Calculated properties

Within r²SCAN, SrZr<sub>4</sub>(AsO<sub>4</sub>)<sub>6</sub> (R-3, #148) is found to have an energy separation between the two highest valence bands of 0.00 eV. Within Meep, on r2SCAN with the gap of HSE06, CaSb<sub>2</sub>O<sub>4</sub> (C2/m, #12) (gap: HSE06, wavelength: 193, period: 100, width: 30, height: 150) is found to have a wire-grid extinction ratio (ER) at λ = 193 nm of 33.8 dB and a wire-grid polarizer transmittance at 193 nm of 30 %. MgCuAl (Imma) was studied in r²SCAN, where its formation energy per atom equals -0.2 eV/atom. trigonal Ni<sub>2</sub>In<sub>3</sub>(0001) with a monoclinic Ni<sub>3</sub>Sn<sub>4</sub>(001) overlayer was studied in r2SCAN+rVV10, where its separation work equals 1.79 J/m^2, its shortest nearest-neighbour distance across the interface equals 2.42 Å and its contact potential difference V<sub>CPD</sub> equals 0.0652 eV. A vacancy on the Ba sublattice (V<sub>Ba</sub>) in barium carbonate (Pmmn, #59) (Δμ at the growth limit of lowest defect ΔH<sub>f</sub>) was studied in r2SCAN with HSE06 band edges, where its defect formation energy with E<sub>F</sub> halfway between the VBM and CBM equals -1.56 eV. Within r2SCAN+rVV10, C19H11Cl2F3N4O (Cc) is found to have a calculated VBM–CBM gap of 3.6 eV. Within r2SCAN+U, TlNiInI<sub>6</sub> (P-1, #2) is found to have a volume per atom of 45 Å3/atom. Within HSE06, Li<sub>2</sub>ZrI<sub>6</sub> (R-3, #148) is found to have a calculated VBM–CBM gap of 2.6 eV. Within r2SCAN+SOC, WMo<sub>2</sub>MnB<sub>4</sub> (Amm2, #38) is found to have a magneto-crystalline anisotropy energy density K<sub>MCA</sub> of 0.44 MJ/m³, a magnetocrystalline anisotropy (MCA) of 0.22 meV per magnetic atom, an anisotropy field B<sub>a</sub> of 3.2 T, a hardness parameter κ of 2.17, a BH_max limit of 23 kJ/m³ and a magnetic polarization J (spin only) of 0.34 T. Within rVV10, matlockite-type PbFBr is found to have a formation energy per atom of -1.9 eV/atom. FeNi (C2/m) was studied in r²SCAN, where its maximum ρλ over the transport axes equals 11.5 ×10⁻¹⁶ Ω m² and its current spin polarisation P equals 63 %. Within HSE06, Ge substituting for Sc (Ge<sub>Sc</sub>) in amorphous scandium-oxygen (40 at.% Sc and 60 at.% O) (remark: this method failed its lab check; a learned potential made the glass) is found to have a σ of ε(+1/0) − E<sub>VBM</sub> over sites of 0.18 eV, a σ of ε(0/-1) − E<sub>VBM</sub> over sites of 0.11 eV and a σ of ε(+1/-1) − E<sub>VBM</sub> over sites of 0.10 eV.